Simulation summary

r2SCAN gives PrRe$_4$Si$_2$ in Cmmm a states at the Fermi level per eV per atom of its element (Pr 5d) of 0.32, a states at the Fermi level per eV per atom of its element (Re 5d) of 0.76 and a states at the Fermi level per eV per atom of its element (Si 3p) of 0.25.
r2SCAN predicts that Y$_4$Ru$_3$Zn in P4/mmm has a states at the Fermi level per eV per atom of its element (Y 4d) of 0.41, a states at the Fermi level per eV per atom of its element (Ru 4d) of 0.43 and a states at the Fermi level per eV per atom of its element (Zn 3d) of 0.010.
r2SCAN gives Pt2AuZn8 in Immm a states at the Fermi level per eV per atom of its element (Pt 5d) of 0.14, a states at the Fermi level per eV per atom of its element (Au 5d) of 0.058 and a states at the Fermi level per eV per atom of its element (Zn 3d) of 0.006.
r2SCAN predicts that HfCrGe in P$\bar{6}$2m has a states at the Fermi level per eV per atom of its element (Hf 5d) of 0.46, a states at the Fermi level per eV per atom of its element (Cr 3d) of 0.70, a states at the Fermi level per eV per atom of its element (Ge 4s) of 0.014 and a states at the Fermi level per eV per atom of its element (Ge 4p) of 0.11.
r2SCAN gives Ti$_5$Fe$_3$ in P4/mmm a states at the Fermi level per eV per atom of its element (Ti 3d) of 0.71 and a states at the Fermi level per eV per atom of its element (Fe 3d) of 0.39.
r2SCAN gives ScMgNi$_{10}$ in Pmmm a states at the Fermi level per eV per atom of its element (Sc 3d) of 0.27 and a states at the Fermi level per eV per atom of its element (Ni 3d) of 0.77.
r2SCAN predicts that YSc$_2$Ni$_4$Si$_4$ in Immm has a states at the Fermi level per eV per atom of its element (Y 4d) of 0.61, a states at the Fermi level per eV per atom of its element (Sc 3d) of 0.42, a states at the Fermi level per eV per atom of its element (Ni 3d) of 0.37 and a states at the Fermi level per eV per atom of its element (Si 3p) of 0.24.
r2SCAN gives Sc$_6$GaSn$_2$ in P$\bar{6}$2m a states at the Fermi level per eV per atom of its element (Sc 3d) of 0.60, a states at the Fermi level per eV per atom of its element (Ga 4s) of 0.009, a states at the Fermi level per eV per atom of its element (Ga 4p) of 0.087, a states at the Fermi level per eV per atom of its element (Sn 5s) of 0.005 and a states at the Fermi level per eV per atom of its element (Sn 5p) of 0.11.
r2SCAN gives β-tungsten a states at the Fermi level per eV per atom of its element (W 5d) of 0.27.
r2SCAN predicts that NiPd$_2$Sn$_6$ in P2$_1$/c has a states at the Fermi level per eV per atom of its element (Ni 3d) of 0.35, a states at the Fermi level per eV per atom of its element (Pd 4d) of 0.19, a states at the Fermi level per eV per atom of its element (Sn 5s) of 0.088 and a states at the Fermi level per eV per atom of its element (Sn 5p) of 0.31.
r2SCAN predicts that Sc$_2$Mo$_4$In$_3$C$_3$ in C2/c has a states at the Fermi level per eV per atom of its element (Sc 3d) of 0.41, a states at the Fermi level per eV per atom of its element (Mo 4d) of 1.02, a states at the Fermi level per eV per atom of its element (In 5s) of 0.035, a states at the Fermi level per eV per atom of its element (In 5p) of 0.18 and a states at the Fermi level per eV per atom of its element (C 2p) of 0.10.
r2SCAN+rVV10 gives BiSnSe in Cm a states at the Fermi level per eV per atom of its element (Bi 6s) of 0.001, a states at the Fermi level per eV per atom of its element (Bi 6p) of 0.027, a states at the Fermi level per eV per atom of its element (Sn 5s) of 0.003, a states at the Fermi level per eV per atom of its element (Sn 5p) of 0.008 and a states at the Fermi level per eV per atom of its element (Se 4p) of 0.007.